First-principles data

- CuCo3Nb2 (space group R-3m): DFT (PBEsol) volume of the conventional unit cell (hexagonal axes) 224.8 Å³, number of formula units Z 3
- KLiPuBr6 (space group P-31c): r²SCAN+rVV10 cell volume V 600.7 Å³, number of formula units Z 2
- CuLi2K3Se3 (space group P-4m2): DFT (r2SCAN) unit-cell volume (18 atoms) 425.9 Å³
- Sn3Li2O7 (space group P-1): r²SCAN+rVV10 volume of the conventional unit cell (24 atoms) 284.6 Å³